Calculated properties

## amorphous 32.5Y2O3·39.7ZrO2·27.8HfO2
r2SCAN+rVV10 results
remark: a learned potential made the glass
⟨Z*⟩ of Hf: 4.86 e
⟨Z*⟩ of O: -2.49 e
⟨Z*⟩ of Y: 3.85 e
⟨Z*⟩ of Zr: 4.91 e

## amorphous 87.6HfO2·12.4Sc2O3
r2SCAN+rVV10 results
remark: a learned potential made the glass
⟨Z*⟩ of Hf: 4.96 e
⟨Z*⟩ of O: -2.49 e
⟨Z*⟩ of Sc: 3.82 e